## SnTi₄MnO₁₂ (Cmmm, orthorhombic), (100) surface, on: anion
r2SCAN+U results
H adsorption energy at an anion site: -2.88 eV

## Al₂Ni₆Dy₃ (Im3̄m, cubic)
DFT-r2SCAN results
EFG V_zz (Ni): -2.95 ×10²¹ V/m²
asymmetry parameter η of the Ni EFG tensor: 0.12
unsigned quadrupole coupling constant (QCC) of Ni: 11.6 MHz
highest pure quadrupole resonance frequency of nickel: 5.80 MHz
EFG V_zz (Al): 2.04 ×10²¹ V/m²
asymmetry parameter η of the Al EFG tensor: 0.00

## Ta₂Hf₂C₂AsP (P6̄m2, hexagonal)
DFT-r2SCAN results
volumetric mass density: 12.17 g/cm3
decomposition energy ΔE_d (compound minus competing phases): 22 meV per atom
E_coh: 7.26 eV per atom
DOS(E_F): 0.122 per eV per atom

## MgPbLiCl₅ (C2/c, monoclinic)
r2SCAN+rVV10 results
EFG V_zz (Li): 0.038 ×10²¹ V/m²
asymmetry parameter η of the Li EFG tensor: 0.50
unsigned quadrupole coupling constant (QCC) of Li: 0.037 MHz
highest pure quadrupole resonance frequency of lithium: 0.019 MHz
EFG V_zz (Pb): 29.2 ×10²¹ V/m²
asymmetry parameter η of the Pb EFG tensor: 0.31

## In₇SrK₂ (Cmcm, orthorhombic), (010) surface, K₂Sr termination above 2 In
DFT-r2SCAN results
outward displacement of the outermost Sr atoms relative to the slab centre: -0.17 angstrom
outward displacement of the outermost K atoms relative to the slab centre: 0.29 angstrom

## AgYbGe (P6̄2m, hexagonal)
vdW-DF-cx results
compression modulus: 80 GPa

## PdRuSr₂N (P4/mmm, tetragonal)
DFT-r2SCAN results
unscreened plasma frequency: 4.58 eV
r.m.s. Fermi speed: 5.34 ×10⁵ m/s
figure of merit ρ_0λ: 13.5 ×10⁻¹⁶ Ω m²
lowest Drude plasma frequency: 3.44 eV
maximum plasma frequency: 6.27 eV
ρ × λ (best axis): 8.32 ×10⁻¹⁶ Ω m²

## TaC (Cmcm, orthorhombic)
PET-MAD-S 1.6 (machine-learned potential) results
lowest zone-center optical phonon frequency (negative if imaginary): 137.1 cm⁻¹

## Rh₅NiFe₄ (P4/mmm, tetragonal)
r2SCAN with spin–orbit coupling results
orbital contribution to the Ni magnetic moment with spins oriented along the c axis: 0.101 Bohr magnetons
μ_orb of Ni (spins ∥ a): 0.066 Bohr magnetons

## Mn₂OF₃ (Imma, orthorhombic)
r2SCAN+U results
band gap pressure coefficient: -14.3 meV/GPa
calculated volume deformation potential of the band gap a_V: 1.79 eV
calculated change in the smallest direct energy gap per unit volumetric strain: 2.00 eV
normalized volume derivative of the magnetic moment, (V/M)(dM/dV): 0.07
inverse volume compressibility: 125 GPa

## Rh₂MgCa₂ (P4/mbm, tetragonal)
DFT-r2SCAN results
Bader volume averaged over Ca sites: 14.1 Å^3
Bader volume averaged over Mg sites: 9.7 Å^3
Bader volume averaged over Rh sites: 34.1 Å^3

## Ni₅Nb (Cmmm, orthorhombic)
DFT-r2SCAN results
lattice parameter along the a axis: 3.598 angstrom
cell parameter along the b axis: 10.60 angstrom
cell length c: 3.622 angstrom
volumetric mass density: 9.290 g/cm3
avg. NN distance r_NN: 2.492 angstrom

## tetragonal InTe
r2SCAN with spin–orbit coupling results
remark: The undoped crystal's own electrons and holes change the coefficient by 10 μV/K or more up to 10¹⁹ per cm³ at 300 K, up to 10²⁰ at 600 K and up to 10²⁰ at 900 K, and the second set's often at heavier doping and lower temperature too. Those values, of which some even have their sign reversed, hang on the overlap, and on giving electrons and holes the same relaxation time. r2SCAN can close a real gap. HSE06 gives these bands a gap of 0.15 eV
undoped thermopower S at room temperature with relaxation time inversely proportional to the DOS: -18 uV/K
undoped thermopower S at 600 K with relaxation time inversely proportional to the DOS: 11 uV/K
undoped thermopower S at 900 K with relaxation time inversely proportional to the DOS: 24 uV/K

## ZnNiCaBa (R3m, rhombohedral)
r2SCAN+rVV10 results
elastic stiffness C11: 51.6 GPa
elastic stiffness C12: 28.3 GPa
elastic stiffness C13: 12.8 GPa
elastic stiffness C33: 31.9 GPa
elastic stiffness C44: 5.8 GPa
elastic stiffness C14: 2.5 GPa

## Be₃ZnSe₄ (Pmn2₁, orthorhombic)
DD-r2SCANH with spin-orbit coupling results
E_g^dir − E_g (DD-r2SCANH): 0.14 eV

## NpCe₃Sr₃N₈ (R3̄m, rhombohedral)
DFT-r2SCAN results
EFG V_zz (Sr): -8.77 ×10²¹ V/m²
asymmetry parameter η of the Sr EFG tensor: 0.40
unsigned quadrupole coupling constant (QCC) of Sr: 64.7 MHz
highest pure quadrupole resonance frequency of strontium: 10.6 MHz

## TiZn₂O₄ (Imma, orthorhombic), hole carriers
r2SCAN with spin–orbit coupling results
S (600 K, doping 1e+18 cm⁻³): 673 uV/K
S (600 K, doping 1e+19 cm⁻³): 476 uV/K
S (600 K, doping 1e+20 cm⁻³): 284 uV/K
S (600 K, doping 1e+21 cm⁻³): 135 uV/K

## SrPaUS6 (P-31c)
r2SCAN+rVV10 results
spacing between the uppermost valence band and the next one of like spin: 0.00 eV
energy distance to the opposite-spin VBM: 0.55 eV

## RuV₇ (Im3̄m, cubic), neutral vacant Ru site, 32-site supercell
DFT-HSE06 results
D(E) averaged from about 0.4 eV below to about 0.4 eV above E_F: 0.969 states/eV per atom

## AlFeY (Imma, orthorhombic)
DFT-r2SCAN results
remark: metallic, and in good metals electrons carry most of the heat
Pugh's ratio B/G: 1.50
v_l: 5.50 km/s
shear-wave speed c_s: 3.27 km/s
average speed of sound: 3.62 km/s
characteristic Debye temperature Θ: 407 K
minimum lattice thermal conductivity κ_min: 0.95 W/m·K

## K3AgMnCl6 (R-3c)
r2SCAN+U+rVV10 results
E_above_hull: 0.0 meV per atom
volumetric mass density: 2.92 g/cm3

## CuVSb (I4/mmm, tetragonal)
DFT-r2SCAN results
lightness (L*): 74
color coordinate a*: 2
b* value: -3
CIELAB chroma C*: 3

## Ba₄SeS₃ (P2/m, monoclinic)
r2SCAN+rVV10 results
mean Bader effective charge Q_B of Ba: 1.44 e
mean Bader effective charge Q_B of Se: -1.40 e
mean Bader effective charge Q_B of S: -1.45 e

## Fe₃Mo₂Ge (R3̄m, rhombohedral)
DFT-r2SCAN results
Bader volume averaged over Mo sites: 15.5 Å^3
Bader volume averaged over Fe sites: 11.3 Å^3
Bader volume averaged over Ge sites: 14.3 Å^3

## W₅Nb₅Ta₂ (C2/m, monoclinic)
DFT-r2SCAN results
compression modulus: 230 GPa

## Pb₄S₃Se (Pmmm, orthorhombic), Te incorporated on the Se sublattice, site fraction 1/4
r2SCAN+rVV10 results
remark: doubtful: it includes the strain energy of another functional's geometry
substitution energy E_sub: 0.70 eV

## Sn₃Ag₄MgSr₂ (P4̄m2, tetragonal)
DFT-r2SCAN results
density of electronic states at ε_F: 0.44 per eV per atom

## Ti₂Zn₂SrO₇ (Imm2, orthorhombic)
DFT-r2SCAN results
maximum phonon wavenumber: 836 cm⁻¹
frequency of the uppermost LO branch as q → 0: 816 cm⁻¹
average phonon frequency: 346 cm⁻¹
first-moment Debye temperature: 663 K
largest gap in the phonon spectrum: 0 cm⁻¹
phonon zero-point energy E_ZP: 64.3 meV per atom

## ZnPd₃Mg₅ (P6₃/mcm, hexagonal)
DFT-r2SCAN results
unscreened plasma frequency: 5.72 eV
r.m.s. Fermi speed: 7.28 ×10⁵ m/s
figure of merit ρ_0λ: 12.0 ×10⁻¹⁶ Ω m²
lowest Drude plasma frequency: 5.57 eV
maximum plasma frequency: 6.02 eV
ρ × λ (best axis): 10.8 ×10⁻¹⁶ Ω m²

## Lu₄Sr₃O₉ (R3, rhombohedral)
DFT-r2SCAN results
mean on-site force constant Φ_ii of Sr: 115 N/m
mean on-site force constant Φ_ii of Lu: 274 N/m
mean on-site force constant Φ_ii of O: 153 N/m

## Ba2MnZn2As2O2 (I4/mmm), +1% biaxial strain in the (001) plane, other dimensions held
PBEsol+DMFT results
calculated E_g: 0.50 eV

## rhabdophane-type NdPO₄, (112̄0) surface, a half layer of O termination above a half layer of O, a half layer of Nd₂P₂, a half layer of O, 2 O, a half layer of O and NdP, from the bulk band edges
DFT-HSE06 results
remark: 4f levels left out
surface ionization potential: 8.62 eV